Calculated properties

Cs2Hg3Ge2S8 (P-1, no. 2) by r2SCAN+rVV10 → elastic constant (C45) -0.6 GPa, elastic constant (C46) 0.6 GPa, elastic constant (C56) -0.1 GPa